Crystal & Space group & System & Functional & Remark & Result \\
\hline
Ru4RhPt & C2/m & - & r2SCAN & - & Drude plasma frequency 6.98 eV; Fermi-surface rms average of v$_{F}$ 5.29 ×10⁵ m/s; product of resistivity and mean free path 5.94 ×10⁻¹⁶ Ω m²; minimum plasma energy ħω_p 6.32 eV; largest principal plasma frequency 8.01 eV; resistivity–mean free path product along the best axis 4.64 ×10⁻¹⁶ Ω m² \\
C$_{4}$H$_{8}$N$_{2}$O$_{2}$Se & P$\bar{1}$ & under 1.5 GPa & r2SCAN+D3(BJ) & doubtful & harmonic mean of the directional hole effective masses 3.021 m₀ \\
TaCa$_{2}$N$_{3}$ & Cmc2$_{1}$ & - & r2SCAN & - & wavenumber of the highest-lying longitudinal polar phonon 854 cm⁻¹ \\
SnHf$_{3}$O$_{8}$ & P2 & - & r2SCAN & - & ε$_{∞}$ 4.32; ionic contribution to the dielectric constant 14.3; optical index n 2.08; double refraction 0.069; normal-incidence reflectance below the band gap 0.123; optical polarizability 18.3 Å³ per formula unit \\
Cu$_{4}$P$_{3}$S$_{4}$ & P$\bar{1}$ & - & r2SCAN & - & maximum distance from Cu to its first-shell neighbors 2.922 Å \\
VNbO$_{5}$ (101) & P4/nmm & top layer O, then O and O, from the bulk band edges & HSE06 & - & surface electron affinity (EA) 6.42 eV \\
CrAgF$_{6}$ & P$\bar{1}$ & evaluated at temperature T = 300 K & r2SCAN+U & - & frequency below which phonons contribute 50% of κ$_{L}$ 47 cm⁻¹; frequency below which phonons contribute 90% of κ$_{L}$ 172 cm⁻¹ \\
Ge6Si5C3 & Cm & - & r2SCAN & - & cell volume per atom 16.6 Å³ per atom \\
Al$_{3}$Pd$_{4}$Ca & R$\bar{3}$m & - & r2SCAN & - & hyperbolic bandwidth 0.00 eV; interband ε$_{2}$ averaged over 800–2500 nm 28 \\
BaPt2SnAs & P21/m & - & r2SCAN & - & barium 5p occupation number per atom 6.0; E$_{F}$-referenced center of mass of the occupied Ba 5p partial DOS -13.41 eV; platinum 5d occupation number per atom 9.1; E$_{F}$-referenced center of mass of the occupied Pt 5d partial DOS -3.41 eV; tin 5s occupation number per atom 1.6; E$_{F}$-referenced center of mass of the occupied Sn 5s partial DOS -7.63 eV \\
Ag$_{3}$CuBa$_{2}$Sb$_{4}$ & P$\bar{4}$m2 & - & r2SCAN+rVV10 & - & bulk resistivity times mean free path along the axis where the product is largest 73.2 ×10⁻¹⁶ Ω m² \\
Bi$_{2}$CeO$_{4}$Te & P4/mmm & - & r2SCAN+U & - & magnitude of e²qQ/h at the O site 2.49 MHz; highest pure quadrupole resonance frequency of oxygen 0.660 MHz \\